Computed values

Calculations on simple cubic tin with optB88-vdW yield a volume of the unit cell (1 atom) of 31.24 Å³.

Calculations on orthorhombic InBN2 (space group No. 38) with DFT-LDA yield a unit cell volume of 90.12 Å³ and a number of formula units Z of 2.

With vdW-DF-cx, we obtain for orthorhombic CsAuZnTe2 (space group No. 67) a volume of the unit cell of 668.1 Å³, a number of atoms in the cell of 20 and a volume per atom of 33.41 Å³.

With GGA-PBE, we obtain for rhombohedral In3GaO6 (space group No. 146) a cell volume V (hexagonal axes) of 371.2 Å³ and a number of formula units Z of 3.

Calculations on hexagonal Fe3GaSi2 (space group No. 191) with GGA-PBEsol yield a cell volume V (Z = 1) of 78.36 Å³.

With DFT-LDA, we obtain for orthorhombic SrCaAg2Cu2Si4 (space group No. 21) a cell volume of 345.2 Å³ and a number of formula units Z of 2.

Calculations on cubic RbZnSb (space group No. 216) with HSE yield a unit cell volume of 372.9 Å³ and a number of atoms in the cell of 12.

Calculations on BaMnO3 (space group P-6m2) with r²SCAN yield a cell volume (30 atoms) of 387.3 Å³ and a volume per atom of 12.91 Å³.